Calculated properties

We ran PBEsol on InBPSb (space group Pmmm) and found that its unit cell volume is 76.28 Å³ and its number of formula units Z is 1. When beta-Li3PO4 is calculated with HSE06, the unit cell volume (16 atoms) is 154.1 Å³. When ZnPt2Ru (space group P4/mmm) is calculated with rMS-RPBEl, the unit cell volume (Z = 1) is 57.01 Å³. When Hg4Se3Te (space group P3m1) is calculated with LDA, the unit cell volume (8 atoms) is 236.5 Å³. We ran LDA on SnPbSi2O8 (space group Pmmm) and found that its unit cell volume (Z = 1) is 121.9 Å³. When NbTaCr2Se8 (space group Pm) is calculated with rev-vdW-DF2, the unit cell volume is 258.5 Å³ and the number of atoms in the cell is 12. We ran r2SCAN on VIrCaO6 (space group C2/c) and found that its unit cell volume (Z = 4) is 443.5 Å³ and its volume per atom is 12.32 Å³. When GaLiK2F6 (space group Fm-3m) is calculated with LDA, the unit cell volume is 465.3 Å³, the number of atoms in the cell is 40 and the volume per atom is 11.63 Å³. When PbCaSr2S4 (space group P2/m) is calculated with PET-OMAD-S (machine-learned potential), the unit cell volume (Z = 1) is 203.5 Å³. When CrFe2Pt4 (space group P4/mmm) is calculated with r2SCAN, the unit cell volume is 399.0 Å³ and the number of atoms in the cell is 28. We ran r2SCAN on TlCa3 (space group Fm-3m) and found that its unit cell volume (16 atoms) is 521.6 Å³. When Zr6PrSb7O24 (space group P1) is calculated with r2SCAN, the unit cell volume is 574.2 Å³ and the number of formula units Z is 1. When IrBe4Al (space group F-43m) is calculated with r²SCAN+rVV10, the unit cell volume is 225.4 Å³ and the number of formula units Z is 4. We ran r2SCAN on WTiZn2N4 (space group P63/mmc) and found that its unit cell volume is 168.6 Å³, its number of formula units Z is 2 and its volume per atom is 10.54 Å³. We ran PET-OMat-S (machine-learned potential) on InZr4SiN2 (space group P-6m2) and found that its unit cell volume (Z = 1) is 133.2 Å³. When Al2K2SeS3 (space group P1) is calculated with PET-OMat-S (machine-learned potential), the unit cell volume (8 atoms) is 230.9 Å³. We ran r2SCAN on Al2S3 (space group R-3c) and found that its unit cell volume (hexagonal axes) is 516.0 Å³ and its number of atoms in the cell is 30. We ran LDA on Co9PtFe2 (space group P4/mmm) and found that its unit cell volume (Z = 1) is 126.1 Å³. We ran r²SCAN+rVV10 on alpha-Bi2O5Se and found that its unit cell volume is 1007 Å³ and its number of formula units Z is 8. When anti-CdI2-type Ag2O is calculated with PBE, the unit cell volume is 44.07 Å³ and the number of atoms in the cell is 3. We ran OFR2 on Mg2Cd3S5 (space group I-4m2) and found that its unit cell volume is 476.2 Å³, its number of formula units Z is 2 and its volume per atom is 23.81 Å³. When GeS (space group P21/m) is calculated with r²SCAN+rVV10, the unit cell volume (8 atoms) is 167.0 Å³. We ran PET-OMat-S (machine-learned potential) on IrPtGe2 (space group Pmc21) and found that its unit cell volume (8 atoms) is 130.9 Å³. We ran PBE on Ni12Co4La7 (space group I-42m) and found that its unit cell volume is 773.7 Å³ and its number of formula units Z is 2.